Computed values

r²SCAN+rVV10 shifted to the HSE06 gap run on C26H34I2N6Ni in P-1 finished: direct absorption edge (α = 1 μm⁻¹) = 3.66 eV, computed E_onset − E_g = 0.10 eV, direct absorption edge (α = 10 μm⁻¹) = 4.83 eV, direct absorption coefficient at 589 nm = 0.00 per μm, η_max of an ideal 0.5 μm thick solar cell (direct transitions only) = 0.3 %
r2SCAN run on AgNbZn6 in P4/mmm finished: bare intraband plasma frequency ħω_p = 4.94 eV, minimum unscreened ħω_p over polarizations = 3.93 eV, lowest plasmon frequency = 13.93 eV, percentage of solar radiation absorbed by an opaque slab = 43 %, luminous transmittance of a 10 nm thick film = 20 %, width of the hyperbolic region = 0.00 eV
BEEF-vdW run on BGaLaNi3 in P-31m, neutral Ga-on-B antisite, 36-atom simulation cell, with respect to the elemental phases (remark: doubtful: it includes the strain energy of another functional's geometry) finished: E_f = 1.55 eV
r²SCAN+U run on CuMg2Nb2O8 in C2/c finished: energy above the convex hull = 53 meV per atom, crystallographic density D_x = 4.91 g/cm³
r²SCAN+U run on Ba6Ni3ScHfRuO18 in R3m finished: highest magnetic moment on any atom = 1.49 μ_B, magnetisation μ_0M = 0.00 T, energy of the lowest non-ferromagnetic order relative to the ferromagnetic state = -27.1 meV per magnetic atom
r2SCAN run on AgAl3Ca3Ge2 in P-62m finished: Fermi-level DOS projected onto Ca 3d orbitals (per eV per Ca atom) = 0.10, Fermi-level DOS projected onto Ag 4d orbitals (per eV per Ag atom) = 0.054, Fermi-level DOS projected onto Al 3p orbitals (per eV per Al atom) = 0.14, Fermi-level DOS projected onto Ge 4s orbitals (per eV per Ge atom) = 0.036, Fermi-level DOS projected onto Ge 4p orbitals (per eV per Ge atom) = 0.14
r2SCAN run on Ti4Pd in I4/mmm finished: titanium 3d occupation number per atom = 2.9, occupied Ti 3d band centre relative to E_F = -1.19 eV, palladium 4d occupation number per atom = 9.2, occupied Pd 4d band centre relative to E_F = -4.01 eV
r²SCAN+rVV10 with HSE06 band edges run on CaCdSe4Sn2 in P2/m, Se-site N, Wyckoff 2m, x = 0.26, y = 0, z = 0.76, optimal growth conditions for forming this defect finished: E_f(q = 0, E_F = E_VBM) = 2.59 eV, E_f(q = -1, E_F = E_VBM) = 2.59 eV
r²SCAN+rVV10 run on Ca3Y3AgTe8 in R-3m finished: energy above the convex hull = 98 meV per atom, cohesion energy = 4.38 eV atom⁻¹, crystallographic density D_x = 5.24 g/cm³, formation energy per atom including spin-orbit coupling = -1.515 eV atom⁻¹
r²SCAN+rVV10 run on (10-11) Ag3Au2Sb surface in P-62m finished: WF = 4.50 eV
r2SCAN run on (10-1) strontium carbide-II surface in C2/c, terminated by C over Sr finished: computed E_gap at the surface = 2.27 eV
r2SCAN run on Hf6RuZn in I4/mmm finished: imaginary part of the dielectric constant due to interband transitions at 3 eV = 13, imaginary part of the dielectric constant due to interband transitions at 5 eV = 8.8
MS2 run on beryllium silicate (Be2SiO4) in R-3 finished: single-crystal elastic constant C33 = 400 GPa, single-crystal elastic constant C44 = 89.2 GPa, single-crystal elastic constant C66 = 95.8 GPa [observed: C33 391 GPa (phenacite, single crystal, 298 K), C44 91.4 GPa (phenacite, single crystal, 298 K)]
r²SCAN+rVV10 run on As2MnS4 in C2/m, 300 K finished: wavenumber below which vibrational modes carry 50% of the heat current = 44 cm^-1, wavenumber below which vibrational modes carry 90% of the heat current = 144 cm^-1
r2SCAN run on AlBaMg2 in Cmcm finished: imaginary part of the dielectric constant due to interband transitions at 0.5 eV = 35, imaginary part of the dielectric constant due to interband transitions at 0.75 eV = 27, imaginary part of the dielectric constant due to interband transitions at 1 eV = 26, imaginary part of the dielectric constant due to interband transitions at 1.25 eV = 25, imaginary part of the dielectric constant due to interband transitions at 1.5 eV = 26, imaginary part of the dielectric constant due to interband transitions at 2 eV = 23
r2SCAN run on thortveitite-type scandium disilicate finished: heat of formation = -3.44 eV atom⁻¹